{"formula": "AgAsO4Zn", "sg": "Cmcm, No. 63", "xc": "r²SCAN+D3(BJ)", "conventional cell volume [Å³]": 335.0, "number of formula units Z": 4}
{"formula": "Ba2O8Sn3", "sg": "C2/m, No. 12", "xc": "DFT-r2SCAN", "cell volume V (26 atoms) [Å³]": 422.0, "volume per atom [Å³]": 16.23}
{"formula": "L12 Ag3Mg", "sg": "Pm-3m, No. 221", "xc": "DFT-PBEsol", "volume of the unit cell (Z = 1) [Å³]": 67.84}
{"formula": "MoAs2 (molybdenum diarsenide)", "sg": "C2/m, No. 12", "xc": "DFT-PBEsol", "unit-cell volume [Å³]": 199.3, "number of formula units Z": 4}
{"formula": "MoRuTi2", "sg": "Fm-3m, No. 225", "xc": "DFT (LDA)", "volume of the conventional unit cell [Å³]": 228.0, "number of atoms in the cell": 16}
{"formula": "alpha-ThSi2-type lanthanum disilicide", "xc": "PET-MAD-S 1.6 (machine-learned potential)", "cell volume (12 atoms) [Å³]": 258.2}
{"formula": "NiRu3", "sg": "Fm-3m, No. 225", "xc": "DFT-r2SCAN", "volume of the unit cell (Z = 4) [Å³]": 212.2}
{"formula": "orthorhombic neodymium(III) sulfide", "xc": "DFT-r2SCAN", "cell volume [Å³]": 477.8, "number of atoms in the cell": 20}
{"formula": "BCaFN2Sr", "sg": "R3m, No. 160", "xc": "DFT-r2SCAN", "unit-cell volume (hexagonal axes, 18 atoms) [Å³]": 293.0}
{"formula": "CoS2Zn", "sg": "P-4m2, No. 115", "xc": "r²SCAN+rVV10", "unit cell volume (4 atoms) [Å³]": 74.32, "volume per atom [Å³]": 18.58}
{"formula": "beta-tin(II) telluride", "xc": "MACE-MPA-0 (machine-learned potential)", "unit cell volume (8 atoms) [Å³]": 261.8, "volume per atom [Å³]": 32.72}
{"formula": "As2GaIn3Sb2", "sg": "C2/m, No. 12", "xc": "r²SCAN-L", "volume of the unit cell [Å³]": 397.2, "number of formula units Z": 2}
{"formula": "CRhV2", "sg": "R-3m, No. 166", "xc": "PET-OMat-S (machine-learned potential)", "conventional cell volume (hexagonal axes, Z = 3) [Å³]": 139.5, "volume per atom [Å³]": 11.63}
{"formula": "Cu2S2Sr", "sg": "I4/mmm, No. 139", "xc": "DFT-PBEsol", "conventional cell volume [Å³]": 172.0, "number of atoms in the cell": 10}
{"formula": "Al6La6O35Re4Sr9", "sg": "Immm, No. 71", "xc": "DFT-r2SCAN", "volume of the conventional unit cell (Z = 2) [Å³]": 1507}
{"formula": "Ag7Ni", "sg": "Fmmm, No. 69", "xc": "EAM (force field)", "unit-cell volume (32 atoms) [Å³]": 527.5}